First-principles data

| Compound | Symmetry | Method | Result |
|---|---|---|---|
| FeNi2B | Pnma | r²SCAN | conventional cell volume (16 atoms) 152.5 Å³ |
| SrAu5 | P6/mmm | PET-OMat-S (machine-learned potential) | conventional cell volume (Z = 1) 131.5 Å³ |
| antifluorite Rh2P | - | r²SCAN | conventional cell volume (Z = 4) 167.0 Å³; volume per atom 13.92 Å³ |
| RbNa2Zn3As3 | P6322 | r²SCAN | conventional cell volume 442.4 Å³; number of atoms in the cell 18 |